Sn3GeO5 [P2_1] was studied in r²SCAN, where its Vzz at the Ge nucleus equals 3.31 ×10²¹ V/m², its Ge quadrupolar asymmetry parameter ηQ equals 0.67, its Ge quadrupolar coupling constant CQ (absolute value) equals 15.7 MHz and its highest Ge NQR frequency equals 2.52 MHz.

Within optB86b-vdW, niobium dioxide [P2_1/c] is found to have a density of 5.84 g/cm^3, a decomposition energy (negative if stable) of 15 meV/atom and a density of states at the Fermi energy of 0.45 per eV per atom. As measured, NbO2 (tetragonal, I41/a) has a density of 5.9 g/cm³ (theoretical density).

Within HSE06 + spin-orbit coupling, holes in Mg2Nb2O7 [C2/m] is found to have a peak τ-scaled power factor σS²/τ at 300 K of 8.2 ×10¹⁰ W/(m K² s), a peak τ-scaled power factor σS²/τ at 600 K of 19 ×10¹⁰ W/(m K² s) and a peak τ-scaled power factor σS²/τ at 900 K of 24 ×10¹⁰ W/(m K² s).

the β-(InxGa1−x)2O3 (x = 0.25)–β-Al0.25In0.25Ga1.5O3 heterointerface, pseudomorphic on β-Al0.25In0.25Ga1.5O3(001) was studied in a dielectric-dependent hybrid + spin-orbit coupling (remark: this method failed a lab check: barrier for holes), where its band offset VBM(β-In0.5Ga1.5O3) − VBM(β-Al0.25In0.25Ga1.5O3) equals 0.0574 eV.

Within r2SCAN+rVV10, PdBa4TeI2 [P2/m] is found to have a plasma frequency ωp of 1.44 eV, a Fermi velocity vF (rms) of 2.64 ×10⁵ m/s, a resistivity–mean free path product (ρλ) of 67.2 ×10⁻¹⁶ Ω m², a minimum plasma frequency of 0.89 eV, a max. plasma freq. of 2.04 eV and a ρ × λ (best axis) of 35.7 ×10⁻¹⁶ Ω m².

Within r²SCAN, V3Cr2TlS8 [Cm] is found to have a pressure derivative of the band gap of -11.3 meV/GPa, a computed hydrostatic deformation potential of the gap (dE_g/dlnV) of 0.70 eV, a computed direct band gap deformation potential ∂Eg,dir/∂ln V of 1.64 eV, a normalized volume derivative of the magnetic moment, (V/M)(dM/dV) of 0.46 and a bulk modulus of 61.8 GPa.

Within HSE, defect chalcopyrite ZnGa2S4 [I-4] is found to have a computed Eg of 3.50 eV.

Within r²SCAN, Rb2Al2P2O [C2/m] is found to have an electron effective mass me* along the b direction of 0.18 m_0, an electron effective mass perpendicular to the ab plane of 0.82 m_0 and an effective electron mass in the a direction of 1.7 m_0.